Calculated properties

formula & symmetry & functional & remark & magnetic moment per formula unit [μB] \\
\hline
Li4NiSeO6 & C2 & r²SCAN+U & - & 2.00 \\
cubic Hg1 Tm1 & Pm-3m, No. 221 & r²SCAN & 4f moments left out & 0.00 \\
orthorhombic Po1 Te1 & Cmcm, No. 63 & rev-vdW-DF2 & - & 0.00 \\
FeTl3 & P42/mnm & PBEsol & another spin order may be lower & 2.14 \\
tetragonal Bi1 Ca1 Cl1 O2 & I4mm, No. 107 & HSE06+D3 & - & 0.00 \\
rhombohedral Mn1 O8 Sr3 V1 & R3m, No. 160 & HSE06 & another spin order may be lower & 2.00 \\
Ta3Nb2CrC6 & P3m1 & MS-PBEl & another spin order may be lower & 2.08 \\
trigonal Cu2 Mg1 O4 & P3m1, No. 156 & r²SCAN & - & 2.67 \\
monoclinic Cr1 F3 Na4 O2 & P2_1/m, No. 11 & r²SCAN+rVV10 & - & 0.00 \\
monoclinic Co2 Nb1 Sb2 Sc1 & Cm, No. 8 & PBE & - & 0.00 \\
trigonal Au2 Cs6 Pd1 & P-31m, No. 162 & r²SCAN+rVV10 & - & 0.65 \\
hexagonal Sb3 Sc5 & P6_3/mcm, No. 193 & r²SCAN+rVV10 & the magnetic order is undecided & 1.3 \\
rhombohedral Se2 V1 & R3m, No. 160 & r²SCAN-L & other calculations of this phase find no net moment & 0.99 \\
rhombohedral K2 Rb2 Sb2 Zn1 & R-3m, No. 166 & r²SCAN+rVV10 & - & 0.00 \\
Dy2ThSi4 & Immm & r²SCAN & 4f moments left out & 0.00 \\
triclinic B7 Be3 N7 Te3 & P1, No. 1 & r²SCAN & - & 0.00 \\